{"compound": "YLuBi2O8", "space_group": "C2", "system": "1/1 SL", "method": "SevenNet-l3i5 (machine-learned potential)", "Debye temperature Θ_D from the average sound velocity [K]": 345.5}
{"compound": "HgZn3S3Se", "space_group": "R3m", "method": "BEEF-vdW", "Debye temperature Θ_D from the average sound velocity [K]": 251.4}
{"compound": "Pd5Al3", "space_group": "Cmmm", "method": "GGA-PBEsol", "Debye temperature Θ_D from the average sound velocity [K]": 387.6}
{"compound": "Li2MgCdSb2", "space_group": "P-4m2", "method": "GGA-PBEsol", "Debye temperature Θ_D from the average sound velocity [K]": 270.9}
{"compound": "K2PdS3", "space_group": "C2/m", "method": "GGA-PBEsol", "Debye temperature Θ_D from the average sound velocity [K]": 251.8}
{"compound": "TaWCo3Ni3", "space_group": "Amm2", "method": "GGA-PBEsol", "Debye temperature Θ_D from the average sound velocity [K]": 460.4}
{"compound": "MoCoGaC", "space_group": "P-6m2", "method": "GGA-PBEsol", "Debye temperature Θ_D from the average sound velocity [K]": 498.8}
{"compound": "BSiPN4", "space_group": "R3", "method": "GGA-PBEsol", "Debye temperature Θ_D from the average sound velocity [K]": 858.9}